{"formula": "K3SiPo3", "sg": "C2/m", "xc": "r2SCAN+rVV10", "conventional cell volume [Å³]": 1087, "number of formula units Z": 4}
{"formula": "Mg2NiIn2", "sg": "Ibam", "xc": "r²SCAN", "conventional cell volume (20 atoms) [Å³]": 405.8, "volume per atom [Å³]": 20.29}